Simulation summary

1. AlGa<sub>3</sub>P<sub>2</sub>Sb<sub>2</sub> (11-20) (R3m), 8.2 Å film: BEEF-vdW (remark: doubtful: it includes the strain energy of another functional's geometry) surface energy 0.47 J/m2
2. Bi<sub>2</sub>Ca<sub>3</sub>O (150) (Cmcm): r2SCAN+rVV10 surface energy 0.63 J/m2
3. AgO<sub>3</sub>Ta (01-18) (R-3c): DFT-r2SCAN surface energy 1.00 J/m2
4. Hf2Nb2C3 (R-3m), (10-17) surface: DFT-r2SCAN surface energy 2.07 J/m2
5. IrPtRe (100) (Pnma): r2SCAN+rVV10 surface energy 2.28 J/m2
6. Cu<sub>3</sub>Ir<sub>8</sub>Li<sub>4</sub>Sb<sub>4</sub>Sc<sub>3</sub>Sn<sub>6</sub>Zr<sub>7</sub> (015) (Pm): DFT-r2SCAN surface energy 1.57 J/m2
7. AgC<sub>3</sub>N<sub>3</sub>O (100) (Pbca): DFT-r2SCAN surface energy 0.24 J/m2
8. rock-salt LaN (311), terminated by half a layer of La, with N beneath: DFT-r2SCAN surface energy 0.90 J/m2
9. C<sub>2</sub>Cr<sub>2</sub>Nb (0001) (R-3m): DFT-r2SCAN surface energy 1.58 J/m2
10. Al<sub>2</sub>O<sub>3</sub> (111) (C2/c): DFT-r2SCAN surface energy 1.59 J/m2; vs experiment: Al2O3 (phase not stated): mean surface energy 0.905 J/m² (face)
11. AgCu<sub>3</sub> (11-20) (R-3m), 6.6 Å film: EAM (force field) surface energy 1.15 J/m2
12. GeTa<sub>2</sub> (100) (Pnma), terminated by half a layer of Ge, with Ta beneath: DFT-r2SCAN surface energy 2.57 J/m2